DFT results

| Crystal | Symmetry | Theory | Result |
|---|---|---|---|
| intermetallic Ti5Pb | Cmmm | MACE-MPA-0 (machine-learned potential) | conventional cell volume (Z = 2) 220.0 Å³ |
| CuAu-ordered InGaP2 | P-4m2 | r2SCAN | unit cell volume 91.49 Å³; number of formula units Z 1; volume per atom 22.87 Å³ |
| titanium carbide (Ti2C) | P-3m1 | r2SCAN | unit cell volume (3 atoms) 39.85 Å³ |
| zirconium vanadium oxide (Zr3VO) | Pm-3m | r2SCAN | cell volume V (5 atoms) 86.91 Å³; volume per atom 17.38 Å³ |
| RbKNa2SeS | Imm2 | MACE-MPA-0 (machine-learned potential) | volume of the conventional unit cell (24 atoms) 701.2 Å³ |
| lanthanum rhodium zinc silicide (La2Rh4ZnSi3) | P-4m2 | r2SCAN | conventional cell volume (Z = 1) 177.0 Å³; volume per atom 17.70 Å³ |
| NaBH3 | P-1 | PET-OMAD-S (machine-learned potential) | unit cell volume 93.75 Å³; number of atoms in the cell 10 |
| intermetallic WPt | P4/mmm | optB88-vdW | cell volume V (Z = 1) 31.21 Å³ |
| LaSiO | P4/nmm | r2SCAN | volume of the unit cell (Z = 2) 124.3 Å³ |
| Li2B2H7(BH4) | P1 | PBE | unit cell volume 173.3 Å³; number of atoms in the cell 16 |
| tungsten carbide (W2C) | R-3m | r²SCAN+rVV10 | volume of the conventional unit cell (hexagonal axes) 110.4 Å³; number of formula units Z 3; volume per atom 12.27 Å³ |
| intermetallic Gd3Pd5 | Cmcm | PBEsol | unit cell volume 620.8 Å³; number of atoms in the cell 32 |
| titanium tin platinum sulfide (TiSnPtS6) | P3m1 | rVV10 | unit cell volume (9 atoms) 188.7 Å³; volume per atom 20.97 Å³ |
| intermetallic Au3Cu | Pm-3m | rMS-RPBEl | volume of the conventional unit cell 63.25 Å³; number of atoms in the cell 4 |
| ordered AlP0.5Sb0.5 | Pmn21 | r2SCAN | volume of the unit cell (8 atoms) 196.8 Å³ |
| molybdenum phosphide (MoP) | Pnma | PBEsol | unit cell volume 113.4 Å³; number of formula units Z 4; volume per atom 14.18 Å³ |
| La4Sb2TeS | Imma | r²SCAN+rVV10 | unit cell volume (32 atoms) 1029 Å³ |
| HgO | F-43m | r²SCAN+rVV10 | cell volume (Z = 4) 140.0 Å³ |
| half-Heusler MnPtSn | F-43m | r²SCAN+rVV10 | unit cell volume 236.4 Å³; number of atoms in the cell 12 |
| barium magnesium nitride (BaMgN12) | F222 | r²SCAN-L | volume of the conventional unit cell 776.6 Å³; number of atoms in the cell 56; volume per atom 13.87 Å³ |
| Ag2InAlO2Se2 | P1 | r2SCAN | cell volume 156.1 Å³; number of formula units Z 1 |
| rock-salt SrTe | Fm-3m | LDA | unit cell volume (Z = 4) 278.0 Å³ |
| intermetallic Ba8Mg | I4/mmm | PET-MAD-S 1.6 (machine-learned potential) | unit cell volume 1038 Å³; number of atoms in the cell 18; volume per atom 57.69 Å³ |
| In7P4Sb3 | R3m | r2SCAN | volume of the conventional unit cell (hexagonal axes, 42 atoms) 1245 Å³ |